r2SCAN run on ScCrFeSi2 (scandium chromium iron silicide) in Pbcm, orthorhombic finished: conventional cell volume (20 atoms) = 271.6 Å³